Calculated properties

Q: What does PET-MAD-S 1.6 (machine-learned potential) give for cubic CsRbO (F-43m, #216)?
A: The conventional cell volume (Z = 4) is 339.7 Å³ and the volume per atom is 28.31 Å³.

Q: What does r²SCAN give for orthorhombic Fe₂Ni (Cmme, #67)?
A: The conventional cell volume is 136.2 Å³ and the number of atoms in the cell is 12.

Q: What does PET-MAD-S 1.6 (machine-learned potential) give for monoclinic Al₂PSb (Pm, #6)?
A: The conventional cell volume is 295.5 Å³ and the number of formula units Z is 3.

Task: estimate the r²SCAN result for cubic Sr₃LaAl₂Ta₂O₁₂ (Pn-3m, #224).
Answer: conventional cell volume (Z = 2) 475.2 Å³

Q: What does LDA give for monoclinic TaW₅ (C2/m, #12)?
A: The conventional cell volume (Z = 2) is 187.9 Å³ and the volume per atom is 15.66 Å³.

Q: What does EAM (force field) give for hexagonal Mg₂PtPb (P6₃/mmc, #194)?
A: The conventional cell volume is 185.0 Å³, the number of atoms in the cell is 8 and the volume per atom is 23.12 Å³.

Task: estimate the PBE result for InGa2N3 (Cm).
Answer: conventional cell volume 313.6 Å³ and number of atoms in the cell 24

Task: estimate the r²SCAN result for monoclinic BaPbIn₄O₈ (Pm, #6).
Answer: conventional cell volume (14 atoms) 264.8 Å³ and volume per atom 18.92 Å³